Simulation summary

crystal & space group & functional & result \\
\hline
face-centered cubic Hf & - & r2SCAN meta-GGA & volume of the unit cell 89.66 Å³; number of atoms in the cell 4; volume per atom 22.42 Å³ \\
Co(SCN)$_2$ & C2/m & r²SCAN+U & volume of the unit cell (Z = 2) 243.6 Å³ \\
HfPtZn2 & F-43m & r2SCAN meta-GGA & volume of the unit cell 254.1 Å³; number of atoms in the cell 16; volume per atom 15.88 Å³ \\
CaHgO$_2$ & R-3m & r2SCAN meta-GGA & volume of the unit cell (hexagonal axes, Z = 3) 206.9 Å³ \\
B$_2$SO$_6$ & R32 & r²SCAN+rVV10 & volume of the unit cell (hexagonal axes) 909.6 Å³; number of formula units Z 9 \\
InAlPSb & Pm & r2SCAN meta-GGA & volume of the unit cell 218.5 Å³; number of atoms in the cell 8 \\
SrTaNO$_2$ & C2/m & PET-MAD-S 1.6 (machine-learned potential) & volume of the unit cell (40 atoms) 527.3 Å³ \\
NaPtCu & Imma & r2SCAN meta-GGA & volume of the unit cell (Z = 4) 194.9 Å³; volume per atom 16.24 Å³ \\